First-principles data

| Crystal | Space group | Functional | Remark | Result |
|---|---|---|---|---|
| As2Se3 | P2_1/c, #14 | HSE06+D3 | - | conventional cell volume 474.4 Å³; number of atoms in the cell 20 |
| CoPtPdCu | F-43m | r2SCAN+rVV10 | - | conventional cell volume 213.1 Å³; number of formula units Z 4 |
| MgGeP2 | I-42d | DFT (r2SCAN) | - | conventional cell volume 351.8 Å³; number of formula units Z 4 |
| Co3Mn5 | Im-3m, #229 | MACE-MPA-0 (machine-learned potential) | - | conventional cell volume (16 atoms) 188.6 Å³ |
| RbSrRhF6 | F-43m | DFT (r2SCAN) | - | conventional cell volume (36 atoms) 525.7 Å³ |
| AlO6Y3 | R3, #146 | DFT (r2SCAN) | - | conventional cell volume (hexagonal axes) 378.4 Å³; number of formula units Z 3 |
| FeNa2O2 | P-3m1, #164 | DFT (r2SCAN) | not the ground state | conventional cell volume (5 atoms) 71.07 Å³ |
| NSeTa | P2_1/c, #14 | DFT (LDA) | - | conventional cell volume (12 atoms) 169.3 Å³; volume per atom 14.11 Å³ |
| MgHfSb | P4/nmm | r2SCAN-L | - | conventional cell volume (Z = 2) 135.5 Å³ |
| Ge3Pt2Y | C2/m, #12 | DFT (r2SCAN) | - | conventional cell volume 438.5 Å³; number of formula units Z 4; volume per atom 18.27 Å³ |
| Be2MgS2Se | Cc, #9 | PBE0-1/3+SOC | - | conventional cell volume 423.8 Å³; number of formula units Z 4; volume per atom 17.66 Å³ |
| Br6Cs2W | Fm-3m, #225 | DFT (r2SCAN) | doubtful: a missing or small moment may come from starting with too little spin, or none | conventional cell volume (36 atoms) 1248 Å³; volume per atom 34.68 Å³ |
| Pb2ZrSnO6 | Pmm2 | hybrid DFT (HSE06) | - | conventional cell volume (10 atoms) 141.4 Å³ |
| F6NiRh | P312, #149 | DFT (r2SCAN) | - | conventional cell volume 90.31 Å³; number of formula units Z 1; volume per atom 11.29 Å³ |
| As2BiCd3Sb3Sn3 | Cm, #8 | DFT-PBEsol | - | conventional cell volume 777.8 Å³; number of formula units Z 2 |
| N3NbTaV | P3m1, #156 | PET-OMAD-S (machine-learned potential) | - | conventional cell volume (Z = 1) 59.73 Å³ |